Computed values

trigonal HgMg2Te6Zn3 (space group P3m1, no. 156), with the lattice vectors of Cd2HgZn3Te6
functional: r2SCAN
lowest optical phonon at the zone centre (negative if imaginary): 19.67 cm⁻¹

monoclinic CrMn4O8 (space group C2/m, no. 12)
functional: r2SCAN+U
hole mass (at 2° from the normal to the bc plane): 1.3 m_e
hole mass (along b): 1.6 m_e
hole mass (at 2° from c): 2.4 m_e

tetragonal AuInSe2 (space group I-42m, no. 121), gap: HSE06, wavelength: 248, thickness: 500
functional: r2SCAN
calculated Kane energy of the transition across the least direct gap: 2.47 eV

Ti3NbB4 (space group Amm2)
functional: r2SCAN
states at the Fermi level: 0.45 per eV per atom